First-principles data

Pb2EuAl3O8 (Pn-3m) by r²SCAN (remark: has imaginary modes) → min. phonon freq. (imag. as negative) -30 1/cm, maximum phonon frequency 991 1/cm
orthorhombic Bi2FeIrO8 (Cmmm) by r2SCAN+U (remark: has imaginary modes) → min. phonon freq. (imag. as negative) -142 1/cm
orthorhombic LaWN3 (lanthanum tungsten nitride) (Amm2) by r²SCAN (remark: has imaginary modes) → min. phonon freq. (imag. as negative) -129 1/cm
tetragonal LiBiO2 (P4/nmm) by r2SCAN+rVV10 (remark: has imaginary modes) → min. phonon freq. (imag. as negative) -268 1/cm, maximum phonon frequency 770 1/cm, highest LO phonon frequency at Γ 770 1/cm
rhombohedral TaS2 (tantalum(IV) sulfide) (R-3m) by r2SCAN+rVV10 (remark: has imaginary modes) → min. phonon freq. (imag. as negative) -67 1/cm, maximum phonon frequency 385 1/cm
Ga(NH3)F3 (Aem2) by r2SCAN+rVV10 (remark: has imaginary modes) → min. phonon freq. (imag. as negative) -57 1/cm, maximum phonon frequency 3481 1/cm, highest LO phonon frequency at Γ 3475 1/cm
BaLaAuTe2Se (Cmcm) by r2SCAN+rVV10 (remark: has imaginary modes) → min. phonon freq. (imag. as negative) -13 1/cm, maximum phonon frequency 179 1/cm, highest LO phonon frequency at Γ 179 1/cm
cubic CuFeF6 (Fm-3m) by r2SCAN+U (remark: has imaginary modes) → min. phonon freq. (imag. as negative) -66 1/cm, maximum phonon frequency 637 1/cm, highest LO phonon frequency at Γ 615 1/cm
tetragonal Sr3MnO5 (I4/mcm) by r2SCAN+U (remark: has imaginary modes) → min. phonon freq. (imag. as negative) -128 1/cm, maximum phonon frequency 831 1/cm, highest LO phonon frequency at Γ 818 1/cm
monoclinic BaV2O6 (barium metavanadate) (P21/c) by r²SCAN (remark: has imaginary modes) → min. phonon freq. (imag. as negative) -27 1/cm, maximum phonon frequency 989 1/cm, highest LO phonon frequency at Γ 989 1/cm
SrBiO3 (R-3c) by r²SCAN (remark: has imaginary modes) → min. phonon freq. (imag. as negative) -552 1/cm
rhombohedral BaCuF6 (R-3m) by r²SCAN (remark: has imaginary modes) → min. phonon freq. (imag. as negative) -251 1/cm
rhombohedral KAuF6 (potassium hexafluoroaurate) (R-3m) by r²SCAN (remark: has imaginary modes) → min. phonon freq. (imag. as negative) -49 1/cm, maximum phonon frequency 663 1/cm, highest LO phonon frequency at Γ 661 1/cm